First-principles data

Sc₂Sn₃ in Fdd2 by r2SCAN → energy above hull (E_hull) 84 meV per atom, cohesive energy of the solid 4.05 eV atom⁻¹, DOS at the Fermi level 0.51 per eV per atom, band-structure Sommerfeld coefficient γ_band 6.00 mJ/(mol K²), density ρ 6.37 g/cm3, energy of formation including the spin-orbit interaction -0.477 eV atom⁻¹
Mg₂Pd₃Zn₆ in P-1 by r2SCAN → energy above hull (E_hull) 57 meV per atom, cohesive energy of the solid 2.63 eV atom⁻¹, DOS at the Fermi level 0.23 per eV per atom, band-structure Sommerfeld coefficient γ_band 6.1 mJ/(mol K²), density ρ 7.78 g/cm3
NiPd6Zn2 in Fmmm by r2SCAN → energy above hull (E_hull) 19 meV per atom, cohesive energy of the solid 3.89 eV atom⁻¹, DOS at the Fermi level 0.45 per eV per atom, band-structure Sommerfeld coefficient γ_band 9.54 mJ/(mol K²), density ρ 10.84 g/cm3
La₂Pd₅Zn₂ in P4/mmm by r2SCAN → energy above hull (E_hull) 72 meV per atom, cohesive energy of the solid 4.20 eV atom⁻¹, DOS at the Fermi level 0.44 per eV per atom, band-structure Sommerfeld coefficient γ_band 9.45 mJ/(mol K²), density ρ 9.19 g/cm3
BaMgPdAu in R3m by r2SCAN → energy above hull (E_hull) 82 meV per atom, cohesive energy of the solid 3.49 eV atom⁻¹, DOS at the Fermi level 0.28 per eV per atom, band-structure Sommerfeld coefficient γ_band 2.68 mJ/(mol K²), density ρ 7.41 g/cm3, energy of formation including the spin-orbit interaction -0.670 eV atom⁻¹
Mg₂Pd₃Ga in Cmmm by r2SCAN → energy above hull (E_hull) 6 meV per atom, cohesive energy of the solid 3.80 eV atom⁻¹, DOS at the Fermi level 0.38 per eV per atom, band-structure Sommerfeld coefficient γ_band 5.34 mJ/(mol K²), density ρ 7.94 g/cm3
Y2PTe in R-3m by r²SCAN+rVV10 → energy above hull (E_hull) 15 meV per atom, cohesive energy of the solid 5.51 eV atom⁻¹, DOS at the Fermi level 0.37 per eV per atom, band-structure Sommerfeld coefficient γ_band 3.52 mJ/(mol K²), density ρ 5.44 g/cm3, energy of formation including the spin-orbit interaction -1.819 eV atom⁻¹
V₂Ni₂Ga in Cmmm by r2SCAN → energy above hull (E_hull) 54 meV per atom, cohesive energy of the solid 4.53 eV atom⁻¹, DOS at the Fermi level 0.64 per eV per atom, band-structure Sommerfeld coefficient γ_band 7.55 mJ/(mol K²), density ρ 7.80 g/cm3